Within r2SCAN with spin–orbit coupling, valence-band holes in tetragonal SrTe₃O₈ in P4₂/m is found to have a Seebeck coefficient at 600 K and a carrier concentration of 1e+18 cm⁻³ of 711 μV/K, a Seebeck coefficient at 600 K and a carrier concentration of 1e+19 cm⁻³ of 513 μV/K, a Seebeck coefficient at 600 K and a carrier concentration of 1e+20 cm⁻³ of 315 μV/K and a Seebeck coefficient at 600 K and a carrier concentration of 1e+21 cm⁻³ of 126 μV/K.

Holes in La2Be2GeO7 in P-421m was studied in HSE06 with spin–orbit coupling, where its Seebeck coefficient at 600 K and a carrier concentration of 1e+18 cm⁻³ equals 697 μV/K, its Seebeck coefficient at 600 K and a carrier concentration of 1e+19 cm⁻³ equals 499 μV/K, its Seebeck coefficient at 600 K and a carrier concentration of 1e+20 cm⁻³ equals 303 μV/K and its Seebeck coefficient at 600 K and a carrier concentration of 1e+21 cm⁻³ equals 121 μV/K.

Within r2SCAN with spin–orbit coupling, conduction-band electrons in defect chalcopyrite cadmium selenogallate in I4̄ is found to have a Seebeck coefficient at 600 K and a carrier concentration of 1e+18 cm⁻³ of -362 μV/K, a Seebeck coefficient at 600 K and a carrier concentration of 1e+19 cm⁻³ of -177 μV/K and a Seebeck coefficient at 600 K and a carrier concentration of 1e+20 cm⁻³ of -57 μV/K.

Within r2SCAN with spin–orbit coupling, valence-band holes in paraelectric antimony sulphoiodide in Pnma is found to have a Seebeck coefficient at 600 K and a carrier concentration of 1e+18 cm⁻³ of 723 μV/K, a Seebeck coefficient at 600 K and a carrier concentration of 1e+19 cm⁻³ of 525 μV/K, a Seebeck coefficient at 600 K and a carrier concentration of 1e+20 cm⁻³ of 329 μV/K and a Seebeck coefficient at 600 K and a carrier concentration of 1e+21 cm⁻³ of 150 μV/K.

Within r2SCAN with spin–orbit coupling, valence-band holes in rhombohedral Tl₆TeO₁₂ in R3̄ (remark: The undoped crystal's own electrons and holes change the coefficient by 10 μV/K or more up to 10²⁰ per cm³ at 300 K, up to 10²¹ at 600 K and up to 10²¹ at 900 K, and the second set's often at heavier doping and lower temperature too. Those values, of which some even have their sign reversed, hang on the gap, and on giving electrons and holes the same relaxation time. r2SCAN usually makes a gap too narrow. HSE06 gives these bands a gap of 0.81 eV; The holes are so heavy that they may hop rather than move in bands, which the calculation assumes) is found to have a Seebeck coefficient at 600 K and a carrier concentration of 1e+18 cm⁻³ of -100 μV/K, a Seebeck coefficient at 600 K and a carrier concentration of 1e+19 cm⁻³ of -102 μV/K, a Seebeck coefficient at 600 K and a carrier concentration of 1e+20 cm⁻³ of -86 μV/K and a Seebeck coefficient at 600 K and a carrier concentration of 1e+21 cm⁻³ of 170 μV/K.

Within r2SCAN with spin–orbit coupling, valence-band holes in monoclinic KV₃O₈ (potassium trivanadate) in P2₁/m (remark: The holes are so heavy that they may hop rather than move in bands, which the calculation assumes) is found to have a Seebeck coefficient at 600 K and a carrier concentration of 1e+18 cm⁻³ of 804 μV/K, a Seebeck coefficient at 600 K and a carrier concentration of 1e+19 cm⁻³ of 605 μV/K, a Seebeck coefficient at 600 K and a carrier concentration of 1e+20 cm⁻³ of 407 μV/K and a Seebeck coefficient at 600 K and a carrier concentration of 1e+21 cm⁻³ of 209 μV/K.

Within HSE06 with spin–orbit coupling, electrons in Cu2InAlTe4 in I-4 is found to have a Seebeck coefficient at 600 K and a carrier concentration of 1e+18 cm⁻³ of -508 μV/K, a Seebeck coefficient at 600 K and a carrier concentration of 1e+19 cm⁻³ of -317 μV/K, a Seebeck coefficient at 600 K and a carrier concentration of 1e+20 cm⁻³ of -158 μV/K and a Seebeck coefficient at 600 K and a carrier concentration of 1e+21 cm⁻³ of -62 μV/K.

Within HSE06 with spin–orbit coupling, valence-band holes in delafossite-type copper tantalum nitride is found to have a Seebeck coefficient at 600 K and a carrier concentration of 1e+18 cm⁻³ of 520 μV/K, a Seebeck coefficient at 600 K and a carrier concentration of 1e+19 cm⁻³ of 333 μV/K, a Seebeck coefficient at 600 K and a carrier concentration of 1e+20 cm⁻³ of 215 μV/K and a Seebeck coefficient at 600 K and a carrier concentration of 1e+21 cm⁻³ of 159 μV/K.

Holes in Y2AlF9 in P-3m1 was studied in r2SCAN with spin–orbit coupling (remark: The holes are so heavy that they may hop rather than move in bands, which the calculation assumes), where its Seebeck coefficient at 600 K and a carrier concentration of 1e+18 cm⁻³ equals 863 μV/K, its Seebeck coefficient at 600 K and a carrier concentration of 1e+19 cm⁻³ equals 664 μV/K, its Seebeck coefficient at 600 K and a carrier concentration of 1e+20 cm⁻³ equals 466 μV/K and its Seebeck coefficient at 600 K and a carrier concentration of 1e+21 cm⁻³ equals 267 μV/K.

Conduction-band electrons in orthorhombic rubidium lead oxide (Rb₂PbO₃) in Cmc2₁ was studied in r2SCAN with spin–orbit coupling, where its Seebeck coefficient at 600 K and a carrier concentration of 1e+18 cm⁻³ equals -497 μV/K, its Seebeck coefficient at 600 K and a carrier concentration of 1e+19 cm⁻³ equals -301 μV/K and its Seebeck coefficient at 600 K and a carrier concentration of 1e+20 cm⁻³ equals -128 μV/K.

Within HSE06 with spin–orbit coupling, electrons in BaBi2Ta2O9 in I4/mmm is found to have a Seebeck coefficient at 600 K and a carrier concentration of 1e+18 cm⁻³ of -625 μV/K, a Seebeck coefficient at 600 K and a carrier concentration of 1e+19 cm⁻³ of -428 μV/K, a Seebeck coefficient at 600 K and a carrier concentration of 1e+20 cm⁻³ of -234 μV/K and a Seebeck coefficient at 600 K and a carrier concentration of 1e+21 cm⁻³ of -57 μV/K.

Within r2SCAN with spin–orbit coupling, conduction-band electrons in monoclinic calcium pyroniobate is found to have a Seebeck coefficient at 600 K and a carrier concentration of 1e+18 cm⁻³ of -671 μV/K, a Seebeck coefficient at 600 K and a carrier concentration of 1e+19 cm⁻³ of -473 μV/K, a Seebeck coefficient at 600 K and a carrier concentration of 1e+20 cm⁻³ of -280 μV/K and a Seebeck coefficient at 600 K and a carrier concentration of 1e+21 cm⁻³ of -122 μV/K.

Holes in SrAl2S4 in Cccm was studied in HSE06 with spin–orbit coupling, where its Seebeck coefficient at 600 K and a carrier concentration of 1e+18 cm⁻³ equals 719 μV/K, its Seebeck coefficient at 600 K and a carrier concentration of 1e+19 cm⁻³ equals 520 μV/K, its Seebeck coefficient at 600 K and a carrier concentration of 1e+20 cm⁻³ equals 323 μV/K and its Seebeck coefficient at 600 K and a carrier concentration of 1e+21 cm⁻³ equals 136 μV/K.

Conduction-band electrons in tetragonal Ag₃Ga₃SiSe₈ in P4̄ was studied in HSE06 with spin–orbit coupling, where its Seebeck coefficient at 600 K and a carrier concentration of 1e+18 cm⁻³ equals -358 μV/K, its Seebeck coefficient at 600 K and a carrier concentration of 1e+19 cm⁻³ equals -174 μV/K and its Seebeck coefficient at 600 K and a carrier concentration of 1e+20 cm⁻³ equals -54 μV/K.

Within HSE06 with spin–orbit coupling, conduction-band electrons in monoclinic C₁₄H₆AgN₇O₃ in Cm is found to have a Seebeck coefficient at 600 K and a carrier concentration of 1e+18 cm⁻³ of -753 μV/K, a Seebeck coefficient at 600 K and a carrier concentration of 1e+19 cm⁻³ of -554 μV/K, a Seebeck coefficient at 600 K and a carrier concentration of 1e+20 cm⁻³ of -356 μV/K and a Seebeck coefficient at 600 K and a carrier concentration of 1e+21 cm⁻³ of -157 μV/K.

Holes in BaSrAg2S2F2 in P4mm was studied in r2SCAN with spin–orbit coupling, where its Seebeck coefficient at 600 K and a carrier concentration of 1e+18 cm⁻³ equals 702 μV/K, its Seebeck coefficient at 600 K and a carrier concentration of 1e+19 cm⁻³ equals 503 μV/K, its Seebeck coefficient at 600 K and a carrier concentration of 1e+20 cm⁻³ equals 305 μV/K and its Seebeck coefficient at 600 K and a carrier concentration of 1e+21 cm⁻³ equals 112 μV/K.

Within r2SCAN with spin–orbit coupling, valence-band holes in alpha-hafnium nitride bromide is found to have a Seebeck coefficient at 600 K and a carrier concentration of 1e+18 cm⁻³ of 573 μV/K, a Seebeck coefficient at 600 K and a carrier concentration of 1e+19 cm⁻³ of 375 μV/K, a Seebeck coefficient at 600 K and a carrier concentration of 1e+20 cm⁻³ of 179 μV/K and a Seebeck coefficient at 600 K and a carrier concentration of 1e+21 cm⁻³ of 41 μV/K.

Within r2SCAN with spin–orbit coupling, valence-band holes in monoclinic BaAsS₃ in P2₁/c is found to have a Seebeck coefficient at 600 K and a carrier concentration of 1e+18 cm⁻³ of 751 μV/K, a Seebeck coefficient at 600 K and a carrier concentration of 1e+19 cm⁻³ of 553 μV/K, a Seebeck coefficient at 600 K and a carrier concentration of 1e+20 cm⁻³ of 354 μV/K and a Seebeck coefficient at 600 K and a carrier concentration of 1e+21 cm⁻³ of 156 μV/K.

Within r2SCAN with spin–orbit coupling, valence-band holes in tetragonal spinel zinc orthogermanate is found to have a Seebeck coefficient at 600 K and a carrier concentration of 1e+18 cm⁻³ of 803 μV/K, a Seebeck coefficient at 600 K and a carrier concentration of 1e+19 cm⁻³ of 604 μV/K, a Seebeck coefficient at 600 K and a carrier concentration of 1e+20 cm⁻³ of 406 μV/K and a Seebeck coefficient at 600 K and a carrier concentration of 1e+21 cm⁻³ of 210 μV/K.

Conduction-band electrons in tetragonal ZrTiO₄ (zirconium titanate) in I4₁/a was studied in HSE06 with spin–orbit coupling, where its Seebeck coefficient at 600 K and a carrier concentration of 1e+18 cm⁻³ equals -795 μV/K, its Seebeck coefficient at 600 K and a carrier concentration of 1e+19 cm⁻³ equals -597 μV/K, its Seebeck coefficient at 600 K and a carrier concentration of 1e+20 cm⁻³ equals -399 μV/K and its Seebeck coefficient at 600 K and a carrier concentration of 1e+21 cm⁻³ equals -204 μV/K.

Within r2SCAN with spin–orbit coupling, valence-band holes in orthorhombic strontium palladium oxide (Sr₂PdO₃) in Immm (remark: The undoped crystal's own electrons and holes change the coefficient by 10 μV/K or more up to 10¹⁹ per cm³ at 600 K and up to 10²⁰ at 900 K, and the second set's often at heavier doping and lower temperature too. Those values, of which some even have their sign reversed, hang on the gap, and on giving electrons and holes the same relaxation time. r2SCAN usually makes a gap too narrow. HSE06 gives these bands a gap of 2.03 eV) is found to have a Seebeck coefficient at 600 K and a carrier concentration of 1e+18 cm⁻³ of -218 μV/K, a Seebeck coefficient at 600 K and a carrier concentration of 1e+19 cm⁻³ of 417 μV/K, a Seebeck coefficient at 600 K and a carrier concentration of 1e+20 cm⁻³ of 390 μV/K and a Seebeck coefficient at 600 K and a carrier concentration of 1e+21 cm⁻³ of 195 μV/K.

Valence-band holes in orthorhombic strontium magnesium silicide (SrMgSi) in Pnma was studied in HSE06 with spin–orbit coupling, where its Seebeck coefficient at 600 K and a carrier concentration of 1e+18 cm⁻³ equals 68 μV/K, its Seebeck coefficient at 600 K and a carrier concentration of 1e+19 cm⁻³ equals 345 μV/K, its Seebeck coefficient at 600 K and a carrier concentration of 1e+20 cm⁻³ equals 195 μV/K and its Seebeck coefficient at 600 K and a carrier concentration of 1e+21 cm⁻³ equals 65 μV/K.

Within r2SCAN with spin–orbit coupling, holes in BaCa2As2 in P-3m1 is found to have a Seebeck coefficient at 600 K and a carrier concentration of 1e+18 cm⁻³ of 796 μV/K, a Seebeck coefficient at 600 K and a carrier concentration of 1e+19 cm⁻³ of 598 μV/K, a Seebeck coefficient at 600 K and a carrier concentration of 1e+20 cm⁻³ of 401 μV/K and a Seebeck coefficient at 600 K and a carrier concentration of 1e+21 cm⁻³ of 212 μV/K.

Valence-band holes in talc (Mg₃Si₄O₁₀(OH)₂) in P1̄ was studied in r2SCAN with spin–orbit coupling (remark: The holes are so heavy that they may hop rather than move in bands, which the calculation assumes), where its Seebeck coefficient at 600 K and a carrier concentration of 1e+18 cm⁻³ equals 839 μV/K, its Seebeck coefficient at 600 K and a carrier concentration of 1e+19 cm⁻³ equals 640 μV/K, its Seebeck coefficient at 600 K and a carrier concentration of 1e+20 cm⁻³ equals 442 μV/K and its Seebeck coefficient at 600 K and a carrier concentration of 1e+21 cm⁻³ equals 246 μV/K.